[HSE06] rhombohedral KLaVWO6 (R-3, #148): unit cell volume (hexagonal axes, Z = 6) = 752.4 Å³, volume per atom = 12.54 Å³
[r2SCAN] tetragonal LiYPdGe2 (I-4m2, #119): volume of the conventional unit cell (10 atoms) = 177.8 Å³
[LDA] orthorhombic Y3BiO4Se2 (Amm2, #38): cell volume = 338.8 Å³, number of formula units Z = 2, volume per atom = 16.94 Å³
[PBEsol] monoclinic Ag2HgSiS3Te (Cm, #8): volume of the unit cell (16 atoms) = 374.8 Å³